According to DFT-HSE06, trigonal Ca4O9Sb2 (space group P-3c1) has a net magnetic moment per f.u. of 0.00 μ_B.
According to DFT-r2SCAN, monoclinic Hg2LuNaO4 (space group C2/c) has a magnetic moment per formula unit of 0.00 μB.
At the r2SCAN+rVV10 level, rhombohedral HoRbTe2 (space group R-3m) (remark: 4f moments left out) shows a total spin moment of 0.00 μB/formula unit.
At the BEEF-vdW level, Ti2Pd4Ni2B (space group I4/mmm) (remark: another spin order may be lower) shows a total spin moment of 2.77 μB per formula unit.
At the vdW-DF2 level, spherocobaltite (cobalt carbonate) (remark: in its own antiferromagnetic order) shows a total magnetic moment per formula unit of 0.00 μB.
At the DFT-r2SCAN level, cubic AuBa2Sr6 (space group Fm-3m) shows a net moment of 0.23 μB/formula unit.
According to rVV10+SOC, MnCoSe2 (space group P-4m2) (remark: doubtful; other calculations of this phase find no net moment) has a total magnetic moment of 1.45 μB per formula unit.
At the DFT-r2SCAN level, orthorhombic Cs3Pd6Se8 (space group Amm2) shows a net magnetic moment of 0.00 μB per formula unit.
According to r2SCAN+rVV10, orthorhombic CN2Zn5 (space group P2221) has a total magnetic moment of 0.00 μB per formula unit.
At the DFT-PBEsol level, TbPdIn (space group P-62m) (remark: other calculations of this phase find no net moment) shows a total magnetic moment of 5.94 μB/formula unit.
According to DFT-r2SCAN, orthorhombic Al5Hf2Ni3 (space group Cmc21) has a total spin moment of 0.00 μB per formula unit.
According to r2SCAN+rVV10, monoclinic Eu11Sb12Zn6 (space group C2/m) has a total magnetic moment of 76.93 μB per formula unit.
At the DFT-r2SCAN level, cubic MgNiP (space group P213) shows a magnetic moment of 0.00 μB per formula unit.
According to DFT-r2SCAN, Mo3C2 (space group P63/mmc) has a net magnetic moment per f.u. of 0.00 μ_B.
According to r2SCAN+rVV10, rhombohedral Cs3Sb8Sn2Ta6 (space group R-3m) has a magnetic moment of 0.00 μB/formula unit.
According to DFT-r2SCAN, tetragonal AgNTeTh (space group P4/nmm) has a total magnetic moment of 0.00 μB per formula unit.